Calculated properties

RhGe3BAs4 (P1, triclinic) by r2SCAN → calculated energy gap 0.9 eV
RuTiWTa (F-43m, cubic), in the TaWMoRu lattice by PBE → calculated energy gap 0.0 eV